r2SCAN gives Ge1 Na1 O5 P1 (space group C2/c) an electron density of states mass of 0.56 m_e, an effective density of conduction states at 300 K of 1.1e+19 per cm³, a distance to the next conduction band of 2.71 eV, a hole mass of 4.0 m_e, a hole density of states mass of 10 m_e and an effective density of valence states at 300 K of 8e+20 per cm³.